Computed values

Crystal  Symmetry  System  Method  Remark  Result
Zr3NiRhAuAl3  P-6  -  r2SCAN  -  mean Bader charge on zirconium atoms 1.60 e; mean Bader charge on nickel atoms -3.01 e; mean Bader charge on rhodium atoms -2.52 e; mean Bader charge on gold atoms -2.52 e; mean Bader charge on aluminum atoms 1.08 e
amorphous Nb2O5  -  interstitial Ni  HSE06  this method missed its lab check; a learned potential made the glass  SD of vertical charge transition level from E_VBM across defect sites (q: +3 → +2) 0.27 eV; SD of vertical charge transition level from E_VBM across defect sites (q: +1 → +2) 0.22 eV
Sr2ZnO3  Immm  (011) surface  r2SCAN  -  surface energy per unit area 0.8 J m-2
Rb2SmTmS4  P2/m  -  r2SCAN+rVV10  4f levels left out  calculated band-gap energy 2.6 eV
InYO2  P63/mmc  -  r2SCAN  -  mean atomic volume 17 Å³ per atom
EuHg3  P63/mmc  -  r2SCAN  -  heat of formation -0.5 eV per atom
YBi3V4O16  C222  -  r2SCAN  -  bulk elastic modulus 128 GPa
DySBr  Pmmn  isolated sheet, thickness 1 layer  HSE06+D3(BJ)  -  calculated band-gap energy 3.7 eV
Ti5Os  C2/m  (10-1) face  r2SCAN  -  WF 3.4 eV
AgVO2F2  P21/m  -  r2SCAN shifted to the HSE06 gap  -  calculated onset–gap separation (E_onset − E_gap) 0.10 eV; direct absorption edge (α = 10 μm⁻¹) 2.97 eV; coefficient of direct absorption for 589 nm light 0.00 per μm; theoretical maximum power conversion efficiency of a 0.5 μm thick solar cell from direct absorption 9.1 %
TlRuV2O8  C2/m  -  r2SCAN shifted to the HSE06 gap  -  zero-frequency electronic refractive index 2.34; high-frequency relative permittivity 5.48; n at 589 nm 2.68; birefringence in the long-wavelength limit 0.150; birefringence (λ = 589 nm) 0.395; direct absorption edge (α = 1 μm⁻¹) 1.97 eV
LiMgAuSn  F-43m  -  r2SCAN  -  interband contribution to ε_2 at 0.5 eV 10; interband contribution to ε_2 at 0.75 eV 15; interband contribution to ε_2 at 1 eV 27; interband contribution to ε_2 at 1.25 eV 22; interband contribution to ε_2 at 1.5 eV 23; interband contribution to ε_2 at 2 eV 25